cubic LiNiGa2 (#225) (spin-orbit: if heavy) was studied in r2SCAN meta-GGA, where its ρ_ph(300 K) along the best-conducting direction (r2SCAN, SOC-corrected where applicable) equals 7.17 micro-ohm cm, its maximum-to-minimum directional resistivity ratio from r2SCAN with any spin-orbit coupling correction equals 1.00, its ρ_ph(77 K) from Ziman's formula (r2SCAN, with any SOC correction) equals 1.13 micro-ohm cm, its temperature coefficient of the phonon-limited resistivity at 300 K (r2SCAN, with any spin-orbit correction) equals 0.365 % per K, its r2SCAN Drude scattering time τ of electrons at 300 K, including any SOC correction equals 12.9 fs and its ħω_p (r2SCAN, incl. any SOC correction) equals 7.26 eV.